At the r2SCAN level, UCuGa intermetallic (P63/mmc) shows a calculated band gap Eg of 0.0 eV. According to HSE06, PbPtI6 (lead platinum iodide) (C2/c) has a calculated band gap Eg of 1.6 eV. According to PET-OMAD-S (machine-learned potential), body-centered tetragonal In (remark: doubtful: it relaxed to a cell whose proportions differ from the given one's by over 8%) has a bulk modulus K of 42 GPa. Experiment gives it a bulk modulus of 41.1 GPa (300 K). According to HSE06, CsCuZn2Se3 (P2221) has a calculated lowest direct bandgap of 2.76 eV, a mass density of 5.13 g/cm^3 and a ΔE vs. competing phases of 56 meV/atom. At the r2SCAN+rVV10 level, RbTl4Cl5 (rubidium thallium chloride) (P21) shows a cell volume per atom of 31 Å3/atom. According to PBE, beta′-RuTa has a mass density of 14.64 g/cm^3, a ΔE vs. competing phases of -61 meV/atom, a cohesive energy of 7.75 eV/atom and a total density of states (TDOS) at EF of 1.02 per eV per atom. Experimentally, RuTa (P4/mmm) has a density of 14.83 g/cm³ (L1_0). At the a calculation of effective masses (r2SCAN on HSE06+D3's structure, without spin-orbit coupling) level, GaSe (gallium selenide) (P-3m1) shows a magnitude of the exchange splitting of the valence band edge of 0.00 eV. At the r2SCAN+U+rVV10 level, VCrTeBr3 (Pmm2) shows an E_f of -0.8 eV/atom. According to r2SCAN, RbLiSnO2 (C2/m) has a clamped-ion dielectric permittivity ε(∞) of 3.64, a frequency of the lowest-lying optical mode of 41 cm⁻¹, a max. Gamma-point phonon frequency (incl. LO/TO splitting) of 706 cm⁻¹ and a Li vibrational wavenumber (in phase with its own images) of 484 cm⁻¹. According to r2SCAN, ErYRh2 (Fm-3m) has a mass density of 9.82 g/cm^3, a ΔE vs. competing phases of 1 meV/atom and a total density of states (TDOS) at EF of 0.39 per eV per atom. At the PET-OMAD-S (machine-learned potential) level, Ta2CN (P3m1) shows a cell volume per atom of 13 Å3/atom. At the TPSS level, ordered Hg0.5Mg0.5S (P63mc) shows a calculated band gap Eg of 0.9 eV. At the r2SCAN level, scheelite-type Mo2LaNaO8 (I-4) shows a net spin moment of 0.0 μB/atom. At the r2SCAN level, Ti2NiBe3 intermetallic (R-3m) shows a mass density of 4.44 g/cm^3, a ΔE vs. competing phases of 14 meV/atom, a cohesive energy of 4.55 eV/atom and a total density of states (TDOS) at EF of 0.82 per eV per atom. According to PBEsol, hexagonal PdTe (pressure: 3 GPa) has a volume change of -2.399 %. At the r2SCAN level, rutile SnO2 (ε_biax = -0.8% in the (001) plane) shows an electron effective mass m* of 0.22 mₑ. In the lab, unstrained SnO2 (P42/mnm) shows an electron mass of 0.3 m_e (density-of-states).